First-principles data

compound  space group  functional  remark  result
orthorhombic Mn1 P2 Zn2  Fdd2  r²SCAN+rVV10  -  conventional cell volume (Z = 8) 722.8 Å³; volume per atom 18.07 Å³
tetragonal aluminium antimonide (AlSb)  P4_2/mnm  PBEsol  -  unit cell volume (8 atoms) 245.1 Å³
ZnSe  P3m1  PBEsol  -  unit cell volume (16 atoms) 357.8 Å³
trigonal Cu2 Rh1 Sc3  P-3m1  PBEsol  -  unit cell volume 197.2 Å³; number of atoms in the cell 12
trigonal Ag2 C2 Ca1 O6  P-3  rev-vdW-DF2  -  unit cell volume (Z = 1) 147.5 Å³; volume per atom 13.41 Å³
Ni3CuAl2  P-3m1  r2SCAN  -  unit cell volume 68.46 Å³; number of formula units Z 1
monoclinic As1 Cd2 Na3 O6  C2/m  r2SCAN  -  unit cell volume (Z = 2) 286.3 Å³
Zr2SbP  P63/mmc  rSCAN  -  volume of the conventional unit cell 169.8 Å³; number of formula units Z 2
La4Os  I41/amd  LDA  -  cell volume V 632.4 Å³; number of formula units Z 4
orthorhombic Pb2 S3 Sn1  Pmmn  LDA  -  cell volume 296.8 Å³; number of formula units Z 2
SnGeC2  Cmmm  AM05  -  cell volume (16 atoms) 237.5 Å³
LiV2B6  P6/mmm  r2SCAN  -  cell volume V (9 atoms) 70.11 Å³; volume per atom 7.790 Å³
tetragonal Bi2 O1 Te2  P4/nmm  r²SCAN+rVV10  -  volume of the unit cell 280.6 Å³; number of atoms in the cell 10; volume per atom 28.06 Å³
tetragonal Cu2 Ge2 Hf1 Ti1  I4mm  PET-MAD-S 1.6 (machine-learned potential)  -  unit cell volume 182.2 Å³; number of atoms in the cell 12; volume per atom 15.18 Å³
monoclinic N15 Zr13  C2/m  r2SCAN  -  volume of the conventional unit cell (Z = 2) 716.8 Å³
rhombohedral Al4 In3 Sb7  R3m  SOGGA11  -  cell volume (hexagonal axes) 1343 Å³; number of formula units Z 3
rhombohedral Bi1 S1 Sb3 Te5  R3m  MACE-MPA-0+D3(BJ) (machine-learned potential)  -  cell volume V (hexagonal axes, 30 atoms) 915.7 Å³
tetragonal dinickel silicide (Ni2Si)  I4/mmm  PET-OMat-S (machine-learned potential)  doubtful  volume of the unit cell (Z = 2) 74.72 Å³
cubic S1 Sc3 Se3  I4_132  r2SCAN  -  cell volume 1233 Å³; number of atoms in the cell 56
tetragonal silicon(IV) sulfide  I-42d  LDA  -  volume of the conventional unit cell (Z = 4) 249.2 Å³
cubic Nb1 Ta3  Fm-3m  SevenNet-l3i5 (machine-learned potential)  -  unit cell volume (16 atoms) 293.2 Å³
cubic Ge1 Ni2 Si3  Pn-3m  r2SCAN  -  conventional cell volume 163.3 Å³; number of formula units Z 2
FeB-type titanium monosilicide  Pnma  PET-OMAD-S (machine-learned potential)  -  conventional cell volume 116.0 Å³; number of formula units Z 4
α′-Ag3In  Pm-3m  PET-OMAD-S (machine-learned potential)  -  cell volume V (4 atoms) 71.02 Å³